HSE06 hybrid DFT gives Y₃IrNi₂ (space group P4/mmm, no. 123) a cell volume (6 atoms) of 116.3 Å³ and a volume per atom of 19.39 Å³.
PET-OMat-S+D3(BJ) (machine-learned potential) gives 1T-VCl₂ (remark: not the ground state) a volume of the conventional unit cell (Z = 1) of 62.54 Å³.
r2SCAN meta-GGA gives LiAuH₂ (space group R-3m, no. 166) a conventional cell volume (hexagonal axes, Z = 3) of 127.2 Å³.
r2SCAN meta-GGA predicts that K₂O (space group Fm-3m, no. 225) has a unit cell volume of 258.8 Å³ and a number of atoms in the cell of 12.
r²SCAN+rVV10 gives Hf₃RhNi₂Al₃ (space group P-62m, no. 189) a volume of the conventional unit cell of 142.7 Å³ and a number of formula units Z of 1.
PW91 predicts that Sr₂HfNbO₆ (space group I4/m, no. 87) has a unit cell volume of 274.1 Å³ and a number of formula units Z of 2.
r2SCAN meta-GGA predicts that Zr₂TiPt (space group P4/mmm, no. 123) has a unit cell volume (Z = 1) of 76.73 Å³ and a volume per atom of 19.18 Å³.
DFT (PBE) gives rock-salt TiN (space group Fm-3m) a unit-cell volume of 76.74 Å³ and a number of atoms in the cell of 8.
BEEF-vdW gives LaSrMgIn (space group F-43m, no. 216) a cell volume V of 528.7 Å³ and a number of atoms in the cell of 16.
r2SCAN meta-GGA predicts that H4MnO2Cl2 (space group C2/m) (remark: not the ground state) has a cell volume V (Z = 2) of 231.3 Å³.
r²SCAN+rVV10 predicts that CoGeNS₂ (space group P4/mmm, no. 123) has a volume of the unit cell (Z = 2) of 206.9 Å³.
r²SCAN+rVV10 predicts that InGa₃P₄ (space group P3m1, no. 156) has a cell volume of 170.9 Å³ and a number of formula units Z of 1.
r2SCAN meta-GGA predicts that GaGe₂P (space group I-42d, no. 122) has a conventional cell volume (16 atoms) of 346.9 Å³ and a volume per atom of 21.68 Å³.
MACE-MPA-0+D3(BJ) (machine-learned potential) predicts that BaZrO₃ (space group I4/mcm, no. 140) has a volume of the conventional unit cell (20 atoms) of 303.0 Å³ and a volume per atom of 15.15 Å³.
DFT (PBEsol) predicts that MgCd₃Se₄ (space group Pmm2, no. 25) has a unit cell volume of 220.9 Å³, a number of formula units Z of 1 and a volume per atom of 27.61 Å³.
HSE06 hybrid DFT gives Ag₆InSn (space group P-6m2, no. 187) a unit cell volume of 151.2 Å³ and a number of atoms in the cell of 8.